Computed values

1. Lu2CdS4 (space group Fd-3m): r2SCAN shifted to the HSE06 gap direct absorption at 589 nm 0.00 per μm, efficiency of an ideal solar cell 0.5 μm thick by direct absorption 11.9 %